compound & space group & theory & remark & result \\
\hline
PtBiRaO$_6$ & P312 & r2SCAN & - & net moment 0.0 μB/atom \\
AgPS & Pnma & r2SCAN & - & gap slope with pressure -4.1 meV/GPa; computed gap slope with log volume 0.24 eV; computed least direct gap slope with log volume -1.66 eV; hydrostatic bulk modulus 59.0 GPa \\
amorphous Hf2Tm2O7 on GaN & - & dielectric-dependent PBE0 & a learned potential made the glass; 4f levels left out & computed insulator gap 6.10 eV \\
double perovskite AlSr$_2$SbO$_6$ & - & r2SCAN & - & electrons per atom (filled shells, Al 3p) 0.7; band centre from the valence band top (filled shells, Al 3p) -4.35 eV; electrons per atom (filled shells, Sb 5s) 0.6; band centre from the valence band top (filled shells, Sb 5s) -8.47 eV; electrons per atom (filled shells, Sb 5p) 1.1; band centre from the valence band top (filled shells, Sb 5p) -5.10 eV \\